{"compound": "copper cobalt bromide (CuCoBr4)", "space_group": "I-4", "method": "DFT (r2SCAN)", "total spin moment [μB per formula unit]": 4.00}